Simulation summary

rhombohedral Hf₂Y₂N₃ (R3̄m), spin-orbit: if heavy
functional: the Boltzmann equation for a metal (r2SCAN, scaled by Ziman's formula, with PBEsol's spin-orbit correction)
phonon-limited resistivity at 77 K by Ziman's formula: 6.67 μΩ cm

monoclinic Hf₂Sc₃N₄ (C2/m)
functional: the Boltzmann equation for a metal (r2SCAN, scaled by Ziman's formula, with PBEsol's spin-orbit correction)
phonon-limited resistivity at 77 K by Ziman's formula: 4.89 μΩ cm